| formula | space group | functional | result |
|---|---|---|---|
| Ba3La4O9 | R3 | DFT (r2SCAN) | cell volume V (hexagonal axes, Z = 3) 948.0 Å³ |
| orthorhombic FeSbP | No. 31 | DFT (r2SCAN) | conventional cell volume 96.69 Å³; number of atoms in the cell 6 |
| tetragonal HfTiInGa | No. 99 | hybrid DFT (HSE06) | unit-cell volume 74.09 Å³; number of atoms in the cell 4 |
| trigonal MgCdZnO3 | No. 156 | DFT-PBEsol | unit cell volume 158.9 Å³; number of atoms in the cell 12 |
| trigonal Lu4Co7Ga | No. 164 | DFT (r2SCAN) | unit-cell volume (12 atoms) 182.4 Å³ |
| Sn3GeO8 | Pmm2 | MACE-MPA-0 (machine-learned potential) | cell volume V 284.6 Å³; number of atoms in the cell 24; volume per atom 11.86 Å³ |
| MnGa2 | P4/mmm | PET-OMat-S (machine-learned potential) | unit cell volume (3 atoms) 48.37 Å³ |
| orthorhombic ZrHfO4 | No. 59 | DFT (r2SCAN) | volume of the conventional unit cell 133.4 Å³; number of formula units Z 2 |
| hexagonal CdZnSSe | No. 186 | BEEF-vdW | unit cell volume 202.5 Å³; number of formula units Z 2 |
| CoAuAg2 | R3m | DFT-PBEsol | cell volume V (hexagonal axes) 184.1 Å³; number of formula units Z 3; volume per atom 15.34 Å³ |
| orthorhombic BaSrBi3 | No. 52 | r2SCAN+rVV10 | volume of the conventional unit cell (Z = 4) 735.2 Å³; volume per atom 36.76 Å³ |
| RbCa3ZnPAs2 | Pmm2 | mBEEF | unit-cell volume 254.3 Å³; number of formula units Z 1 |
| rhombohedral Y3InO6 | No. 146 | MACE-MPA-0 (machine-learned potential) | volume of the unit cell (hexagonal axes, 30 atoms) 436.7 Å³ |
| orthorhombic Ga2AlN3 | No. 44 | DFT-PBEsol | volume of the unit cell (Z = 2) 132.7 Å³ |
| triclinic Mn8Sb16O33 | No. 1 | r2SCAN+U | cell volume 916.0 Å³; number of formula units Z 1 |
| cubic PtGeSi | No. 216 | SCAN | unit cell volume (Z = 4) 197.6 Å³ |